Ir₂TeI₄ (P-1, triclinic)
functional: r2SCAN+D3
unit cell volume: 433.4 Å³
number of atoms in the cell: 14

lapieite (CuNiSbS₃)
functional: hybrid DFT (HSE06)
conventional cell volume (Z = 4): 469.4 Å³
volume per atom: 19.56 Å³

Rb₃NbS₂Te₂ (Fmm2, orthorhombic)
functional: MS1
volume of the unit cell: 1298 Å³
number of formula units Z: 4

bowieite (Rh₂S₃)
functional: DFT (r2SCAN)
conventional cell volume: 315.0 Å³
number of atoms in the cell: 20
volume per atom: 15.75 Å³

Cs₂Na₂HgSb₂ (R-3m, rhombohedral)
functional: PET-OMat-S+D3(BJ) (machine-learned potential)
unit-cell volume (hexagonal axes): 915.5 Å³
number of formula units Z: 3

SrCa4Co2N4 (P4/ncc)
functional: DFT (r2SCAN)
unit cell volume (Z = 4): 806.1 Å³

LiCuCdSiSe4 (I-4)
functional: HSEsol
volume of the unit cell: 359.8 Å³
number of atoms in the cell: 16
volume per atom: 22.49 Å³

Ti₂TaW₅ (C2/m, monoclinic)
functional: r2SCAN+SOC
volume of the conventional unit cell: 257.9 Å³
number of atoms in the cell: 16